crystal & space group & system & theory & remark & result \\
\hline
Sc5TaC4 & C2/m & - & r²SCAN & - & nearest neighbours (Sc–C) 2.23 Å; nearest neighbours (Ta–C) 2.26 Å \\
Sc2Pd5Au5 & C2/m & - & r²SCAN & - & absorption of a small sphere in water (400 to 700 nm) 13 μm²/μm³; absorption of a small sphere in water (700 to 1350 nm) 5.4 μm²/μm³ \\
Ba$_{2}$ZnSbTe$_{5}$ & No. 36 & - & HSE & - & calculated band gap 0.00 eV \\
Nd$_{6}$TbTe$_{8}$ & No. 225 & - & r²SCAN & 4f moments left out & net magnetic moment 0.00 μB/atom \\
Ba$_{3}$PdAs$_{2}$(101) & No. 62 & - & r2SCAN+rVV10 & - & surface energy 0.52 J/m2 \\
Ti$_{6}$MnCu & No. 139 & - & r²SCAN & - & electrons per atom (filled shells, Ti 3d) 3.0; band centre from the Fermi level (filled shells, Ti 3d) -1.31 eV; electrons per atom (filled shells, Mn 3d) 6.1; band centre from the Fermi level (filled shells, Mn 3d) -1.33 eV; electrons per atom (filled shells, Cu 3d) 9.6; band centre from the Fermi level (filled shells, Cu 3d) -3.75 eV \\
CuNi$_{9}$O$_{10}$ & No. 2 & - & HSE & - & sizes of the largest moments within atomic spheres (Ni) 1.68 μB; sizes of the largest moments within atomic spheres (Cu) 0.73 μB \\
CrTiBr6 & P-31c & - & r2SCAN+rVV10 & - & barrier to sliding 1.39 meV/Å²; barrier to sliding, at the harder gap if there are two 1.39 meV/Å² \\
DyPdBi & No. 216 & - & r²SCAN & - & electrons per atom (filled shells, Bi 6p) 3.7; band centre from the valence band top (filled shells, Bi 6p) -3.19 eV \\
Ga2Si2O7 & C2/c & - & r²SCAN & - & volume 11.0 Å³/atom \\
Ni(100) grown on Sr$_{3}$SiO(010) & - & - & r2SCAN+rVV10 & this method failed a lab check: work of separation & work of separation 1.60 J/m² \\
Ti5AgSn3 & P63/mcm & 119Sn Mössbauer spectrum & r²SCAN & - & isomer shift against CaSnO3 or SnO2 (Sn) 1.69 mm/s; quadrupole splitting (Sn) -0.50 mm/s; field gradient Vzz (Sn) 5.46 ×10²¹ V/m²; field gradient's asymmetry (Sn) 0.79 \\